Calculated properties

crystal	symmetry	case	functional	remark	peak thermoelectric power factor per relaxation time at room temperature [×10¹⁰ W/(m K² s)]	peak thermoelectric power factor per relaxation time at 600 K [×10¹⁰ W/(m K² s)]	peak thermoelectric power factor per relaxation time at 900 K [×10¹⁰ W/(m K² s)]
trigonal Ge<sub>3</sub>TeSe<sub>2</sub>	P3m1	holes	r2SCAN with spin–orbit coupling	The undoped crystal's own electrons and holes change the coefficient by 10 μV/K or more up to 10¹⁸ per cm³ at 600 K and up to 10¹⁹ at 900 K, and the second set's often at heavier doping and lower temperature too. Those values, of which some even have their sign reversed, hang on the gap, and on giving electrons and holes the same relaxation time. r2SCAN usually makes a gap too narrow. HSE06 gives these bands a gap of 0.55 eV	17	48	80